formula  symmetry  method  formation enthalpy [eV per atom]
As4 Co1 Rh3 S4  #146  DFT-r2SCAN  -0.67